First-principles data

r2SCAN meta-GGA predicts that In2Ga3N5 [No. 160] has a volume of the unit cell (hexagonal axes) of 392.4 Å³ and a number of formula units Z of 3.
HSE06+D3 predicts that AsSeCl [No. 12] has a unit cell volume (12 atoms) of 304.2 Å³.
r2SCAN meta-GGA gives CoCu2SiSe4 [No. 121] (remark: not the ground state) a cell volume (Z = 2) of 332.1 Å³.
vdW-DF3-opt2 gives PbSi8C [No. 160] a conventional cell volume (hexagonal axes) of 596.0 Å³ and a number of atoms in the cell of 30.
r2SCAN meta-GGA gives Rb2NaInI4 [No. 10] a unit cell volume of 355.5 Å³ and a number of atoms in the cell of 8.
r2SCAN meta-GGA predicts that BaBO2(OH) [No. 14] has a unit-cell volume (24 atoms) of 292.6 Å³.
PET-OMat-S (machine-learned potential) gives ZrCo2Ga Heusler alloy a unit cell volume of 222.7 Å³, a number of atoms in the cell of 16 and a volume per atom of 13.92 Å³.
r2SCAN meta-GGA gives LiTaO3 [No. 62] a unit cell volume of 211.2 Å³, a number of atoms in the cell of 20 and a volume per atom of 10.56 Å³.
HSE12s gives Pd2Al [No. 140] a cell volume (Z = 4) of 176.8 Å³.
rev-vdW-DF2 gives VPd2Cu [No. 123] a volume of the conventional unit cell of 54.64 Å³ and a number of atoms in the cell of 4.
B3LYP gives NbS2Cl2 [No. 12] (remark: it relaxed far from the starting structure) a cell volume of 765.8 Å³ and a number of atoms in the cell of 20.
r2SCAN meta-GGA predicts that CuGa3O5 [C2/m] has a volume of the conventional unit cell of 390.2 Å³ and a number of formula units Z of 4.
HSE06 hybrid DFT predicts that Li2CaZrO4 [No. 119] has a volume of the unit cell of 189.9 Å³ and a number of formula units Z of 2.
PET-OMat-S (machine-learned potential) gives Cr2AlGaO6 [R3] (remark: not the ground state) a cell volume V (hexagonal axes) of 295.5 Å³ and a number of formula units Z of 3.
r2SCAN+rVV10 predicts that Tl2O [No. 164] has a unit-cell volume (3 atoms) of 68.31 Å³.
r2SCAN meta-GGA predicts that Zr2MgAl [No. 65] has a volume of the unit cell of 164.0 Å³ and a number of formula units Z of 2.